First-principles data

| compound | symmetry | method | result |
|---|---|---|---|
| WSn2S5Te | P3m1 | DFT (LDA) | unit cell volume (Z = 1) 184.0 Å³ |
| fluorite-type cobalt disilicide | - | DFT-r2SCAN | volume of the unit cell (12 atoms) 150.1 Å³ |
| Al3PdCa3Ge2 | P-62m | DFT-r2SCAN | volume of the unit cell (9 atoms) 183.6 Å³ |
| Sn4AlInAs2 | P-6m2 | DFT-PBEsol | unit-cell volume (8 atoms) 197.7 Å³; volume per atom 24.72 Å³ |
| copper aluminate (CuAl2O4) | I-4 | r2SCAN+U | unit cell volume 166.9 Å³; number of formula units Z 2 |
| Ga4AsP2Sb | I-4 | BEEF-vdW | unit cell volume 382.2 Å³; number of formula units Z 2 |
| PtMoHf2 | Fm-3m | rMS-RPBEl | volume of the unit cell 281.8 Å³; number of formula units Z 4 |
| VS | F-43m | DFT-r2SCAN | conventional cell volume (8 atoms) 155.9 Å³ |
| In2MgBa2P4 | C2/m | r2SCAN+rVV10 | cell volume V 460.4 Å³; number of formula units Z 2 |
| Sn2GeC | P-6m2 | PET-OMAD-S (machine-learned potential) | volume of the conventional unit cell 179.6 Å³; number of atoms in the cell 8 |
| AlInO3 | R3m | r2SCAN+rVV10 | unit cell volume (hexagonal axes) 162.4 Å³; number of formula units Z 3 |
| CoRuLaB2 | I-4m2 | vdW-DF | unit cell volume (10 atoms) 152.4 Å³; volume per atom 15.24 Å³ |
| tetragonal AuCsBr3 perovskite | - | HSEsol | volume of the unit cell 680.6 Å³; number of formula units Z 4 |
| Zn3Ag6Au2Cd | C2/m | DFT-HSE06 | unit-cell volume (24 atoms) 411.5 Å³; volume per atom 17.14 Å³ |
| yttrium orthoaluminate (YAlO3) | R-3c | DFT-PBE | volume of the unit cell (hexagonal axes, Z = 6) 311.0 Å³; volume per atom 10.37 Å³ |
| PdCu3Rb2F12 | R-3m | DFT-r2SCAN | unit cell volume (hexagonal axes, 54 atoms) 832.1 Å³; volume per atom 15.41 Å³ |